Calculations on monoclinic PdGeSb (P2_1/c) with r2SCAN meta-GGA yield a net magnetic moment per formula unit of 0.00 μB. With r2SCAN meta-GGA, we obtain for orthorhombic Zn2GaAlTe4 (Ama2) a total magnetic moment of 0.00 μB per formula unit. With r2SCAN+rVV10, we obtain for monoclinic InVTe2O8 (P2_1/c) a total spin moment of 0.00 μB/formula unit. Calculations on cubic CoZn (Pm-3m) with HSE06 hybrid DFT (remark: doubtful) yield a net magnetic moment of 1.84 μB per formula unit. Calculations on corundum-type indium sulphide with GGA-PBEsol yield a magnetic moment per formula unit of 0.00 μB. With v2-sregTM, we obtain for trigonal PtCoNi (P3m1) (remark: another spin order may be lower) a net magnetic moment of 2.83 μB/formula unit. With r2SCAN meta-GGA, we obtain for monoclinic CsFeSiO4 (Cc) a net magnetic moment of 0.00 μB per formula unit. Calculations on triclinic Ti9Zn6Sn2N6 (P-1) with r2SCAN meta-GGA yield a total magnetic moment per formula unit of 0.00 μB. Calculations on tetragonal Ir2Pt2Be5 (I4/mmm) with r2SCAN+rVV10 yield a magnetic moment of 0.00 μB per formula unit. With HSE06 hybrid DFT, we obtain for rhombohedral TlW3Re3Se8 (R3) a net magnetic moment of 0.00 μB per formula unit. With r2SCAN meta-GGA, we obtain for tetragonal Sr7Fe2O11 (I4/mmm) (remark: the magnetic order is undecided) a magnetic moment of 7.82 μB/formula unit. Calculations on monoclinic FeIrRh3 (Cm) with HSE06 hybrid DFT (remark: not the ground state) yield a net magnetic moment per formula unit of 4.51 μB.